| crystal | space group | theory | result |
|---|---|---|---|
| SnCl₄·5H₂O | C2/c | r2SCAN+rVV10 | electrons per atom (filled shells, H 1s) 0.4; band centre from the valence band top (filled shells, H 1s) -6.60 eV; electrons per atom (filled shells, Cl 3p) 5.5; band centre from the valence band top (filled shells, Cl 3p) -0.93 eV |
| K₂CuP₄O₁₂ | Cc | r2SCAN+U | electrons per atom (filled shells, K 3p) 6.0; band centre from the valence band top (filled shells, K 3p) -10.51 eV; electrons per atom (filled shells, Cu 3d) 9.1; band centre from the valence band top (filled shells, Cu 3d) -2.75 eV; electrons per atom (filled shells, P 3p) 1.2; band centre from the valence band top (filled shells, P 3p) -5.65 eV |
| La5Ir2O12 | C2/m | r2SCAN meta-GGA | electrons per atom (filled shells, La 5d) 1.1; band centre from the valence band top (filled shells, La 5d) -3.41 eV; electrons per atom (filled shells, La 4f) 0.2; band centre from the valence band top (filled shells, La 4f) -2.51 eV; electrons per atom (filled shells, Ir 5d) 6.5; band centre from the valence band top (filled shells, Ir 5d) -3.96 eV |
| C13H10ClNO | P-1 | r2SCAN+rVV10 | electrons per atom (filled shells, N 2p) 3.7; band centre from the valence band top (filled shells, N 2p) -5.99 eV; electrons per atom (filled shells, Cl 3p) 5.1; band centre from the valence band top (filled shells, Cl 3p) -3.22 eV |